Calculated properties

r2SCAN+U run on CoRuO2(BO3) [P2_1] finished: cell volume (32 atoms) = 306.2 Å³, volume per atom = 9.570 Å³
PET-OMAD-S (machine-learned potential) run on HgZnTe2 [P3m1] finished: unit cell volume (4 atoms) = 124.9 Å³
PBE+D3(BJ) run on Ga2SeS [R3m] finished: unit-cell volume (hexagonal axes, 12 atoms) = 275.1 Å³
PBEsol run on AgBiTe2 [Pnma] finished: cell volume V = 509.3 Å³, number of formula units Z = 4
r2SCAN run on Y2CuAl3 [Cm] finished: conventional cell volume (Z = 2) = 243.4 Å³
PBEsol run on Zr3Au2In [P4/mmm] finished: conventional cell volume = 118.4 Å³, number of atoms in the cell = 6
HISS run on η-Hf3N2 finished: volume of the conventional unit cell (hexagonal axes, Z = 3) = 206.8 Å³, volume per atom = 13.79 Å³
PBEsol run on Ba2Cu4Sn3Bi [P-4m2] finished: unit cell volume (10 atoms) = 232.7 Å³, volume per atom = 23.27 Å³
r2SCAN run on CoNiB [Fmmm] finished: unit cell volume = 206.0 Å³, number of atoms in the cell = 24
r2SCAN+D4 run on CdSbO2F [P2_1/m] finished: conventional cell volume = 153.6 Å³, number of formula units Z = 2
PBE run on matlockite-type BaBrF [P4/nmm] finished: unit-cell volume = 156.7 Å³, number of formula units Z = 2
r2SCAN run on YNi3Ru3P4 [P-6m2] finished: cell volume V = 145.9 Å³, number of atoms in the cell = 11, volume per atom = 13.26 Å³